Calculated properties

Calculations on Hg₄TaCl₆ in C2/m with r2SCAN+rVV10 yield an optical transmission window width above the lowest-energy plasmon of 0.26 eV, a spectral width of the hyperbolic region of 2.33 eV, a CIELAB chroma of 21, a CIELAB lightness of 73, an a* value of -6 and a CIELAB b* of 20. With r2SCAN, we obtain for MgO in Fm-3m a ρ of 3.60 g/cm3 and an atomization energy per atom of 5.25 eV atom⁻¹. Measurements on it find a density of 3.58 g/cm³ (magnesia) and a cohesive energy of 993 kJ/mol. With r2SCAN+rVV10, we obtain for ordered AuI₀.₅Br₀.₅ in I4₁md a magnetization M of 0.00 μ_B/atom. With HSE06, we obtain for Mg₂CdAs₂ in P3m1 a calculated lowest direct bandgap of 0.95 eV, a ρ of 4.75 g/cm3 and a ΔE vs. competing phases of 27 meV/atom. With PBE, we obtain for vaterite CaCO₃ (Ama2 model) an E_form of -2.23 eV atom⁻¹. In the lab, CaCO3 (calcite, R-3c) shows a formation enthalpy of -2.5018 eV/atom (298 K). Calculations on ordered InP₀.₅Sb₀.₅ in P3m1 with PBEsol yield a volume per atom of 29.8 Å³ per atom. With PBEsol, we obtain for hcp Re in P6₃/mmc (under 4 GPa) (remark: without LO-TO splitting) a top zone-centre optical mode of 117 cm⁻¹. Calculations on LuScRuPt in F4̄3m with r2SCAN yield a ρ of 12.02 g/cm3, an atomization energy per atom of 6.05 eV atom⁻¹ and a DOS at EF of 0.284 per eV per atom.